Within MACE-MPA-0+D3(BJ) (machine-learned potential), RbCl [P6₃/mmc] is found to have a unit cell volume (Z = 2) of 177.6 Å³ and a volume per atom of 44.40 Å³.

Within r2SCAN+rVV10, YZr4N6 [Cmcm] is found to have a unit cell volume of 557.9 Å³ and a number of atoms in the cell of 44.

Within r2SCAN+D3(BJ), Hf3Se2Te4 [P-3m1] is found to have a unit-cell volume of 259.4 Å³ and a number of formula units Z of 1.

Hf4Ru5Li [P4/mmm] was studied in GGA-PBEsol, where its unit cell volume equals 157.2 Å³ and its number of formula units Z equals 1.

Within GGA-PBEsol, Rh₄SrBaGe₂As₂ [Amm2] is found to have a unit cell volume (20 atoms) of 398.1 Å³.

BaSr3Mg2P4 [Cm] was studied in GGA-PBEsol, where its volume of the unit cell equals 539.9 Å³ and its number of atoms in the cell equals 20.

Within r2SCAN+U, TiLi₂O₃ [C2/m] is found to have a conventional cell volume of 211.9 Å³ and a number of formula units Z of 4.

Mo₅Ge₃ [I4/mcm] was studied in PET-OMat-S (machine-learned potential), where its unit cell volume equals 488.5 Å³ and its number of formula units Z equals 4.

Within rVV10, ReTiS₃Se [P3m1] is found to have a conventional cell volume of 116.9 Å³, a number of atoms in the cell of 6 and a volume per atom of 19.49 Å³.

MnZrAs₂ [I4̄2d] was studied in r²SCAN, where its volume of the unit cell equals 420.5 Å³, its number of atoms in the cell equals 16 and its volume per atom equals 26.28 Å³.

Within r2SCAN+rVV10, KNaHg2Cl6 [Pmn21] is found to have a conventional cell volume of 520.8 Å³ and a number of formula units Z of 2.

GaAlLa₂O₆ [P2₁/c] was studied in HISS, where its unit-cell volume equals 223.2 Å³ and its number of atoms in the cell equals 20.